r²SCAN+rVV10 run on ZnGa2Te4 [#121] finished: isochoric heat capacity (50 K) = 74.9 J/(mol K), isochoric heat capacity (100 K) = 129.5 J/(mol K), isochoric heat capacity (200 K) = 160.3 J/(mol K), isochoric heat capacity (298 K) = 168.0 J/(mol K), isochoric heat capacity (600 K) = 172.9 J/(mol K), isochoric heat capacity (1000 K) = 174.3 J/(mol K); vs experimental value: ZnGa2Te4 (phase not stated): heat capacity = 174.8 J/(mol K) (300 K, smoothed values)
r2SCAN run on Sc6Ru7Al16 [#225] finished: isochoric heat capacity (50 K) = 104 J/(mol K), isochoric heat capacity (100 K) = 328 J/(mol K), isochoric heat capacity (200 K) = 566 J/(mol K), isochoric heat capacity (298 K) = 644 J/(mol K), isochoric heat capacity (600 K) = 702 J/(mol K), isochoric heat capacity (1000 K) = 716 J/(mol K)
r2SCAN run on fingerite (Cu11V6O26) finished: isochoric heat capacity (50 K) = 129 J/(mol K), isochoric heat capacity (100 K) = 353 J/(mol K), isochoric heat capacity (200 K) = 654 J/(mol K), isochoric heat capacity (298 K) = 808 J/(mol K), isochoric heat capacity (600 K) = 985 J/(mol K), isochoric heat capacity (1000 K) = 1041 J/(mol K)
r²SCAN+U+rVV10 run on RbCrCl3 [#15] finished: isochoric heat capacity (50 K) = 51.0 J/(mol K), isochoric heat capacity (100 K) = 87.0 J/(mol K), isochoric heat capacity (200 K) = 111.5 J/(mol K), isochoric heat capacity (298 K) = 118.0 J/(mol K), isochoric heat capacity (600 K) = 123.0 J/(mol K), isochoric heat capacity (1000 K) = 124.0 J/(mol K); vs experimental value: RbCrCl3 (phase not stated): heat capacity = 131.1 J/(mol K) (298 K, adiabatic calorimetry)
r2SCAN run on CuGePS [#160] finished: isochoric heat capacity (50 K) = 21.2 J/(mol K), isochoric heat capacity (100 K) = 48.0 J/(mol K), isochoric heat capacity (200 K) = 77.6 J/(mol K), isochoric heat capacity (298 K) = 88.4 J/(mol K), isochoric heat capacity (600 K) = 96.8 J/(mol K), isochoric heat capacity (1000 K) = 98.8 J/(mol K)
r2SCAN run on SrRu2O6 [#162] finished: isochoric heat capacity (50 K) = 28.8 J/(mol K), isochoric heat capacity (100 K) = 70.2 J/(mol K), isochoric heat capacity (200 K) = 134.1 J/(mol K), isochoric heat capacity (298 K) = 170.1 J/(mol K), isochoric heat capacity (600 K) = 207.9 J/(mol K), isochoric heat capacity (1000 K) = 217.8 J/(mol K)
r²SCAN+U run on Sr2MnSbO6 [#87] finished: isochoric heat capacity (50 K) = 33 J/(mol K), isochoric heat capacity (100 K) = 92 J/(mol K), isochoric heat capacity (200 K) = 165 J/(mol K), isochoric heat capacity (298 K) = 200 J/(mol K), isochoric heat capacity (600 K) = 234 J/(mol K), isochoric heat capacity (1000 K) = 244 J/(mol K)
r2SCAN run on zinc-blende CdS [#216] finished: isochoric heat capacity (50 K) = 17.6 J/(mol K), isochoric heat capacity (100 K) = 30.4 J/(mol K), isochoric heat capacity (200 K) = 42.6 J/(mol K), isochoric heat capacity (298 K) = 46.4 J/(mol K), isochoric heat capacity (600 K) = 49.0 J/(mol K), isochoric heat capacity (1000 K) = 49.6 J/(mol K); vs experimental value: CdS (P63mc): heat capacity = 49.62 J/(mol K) (300 K)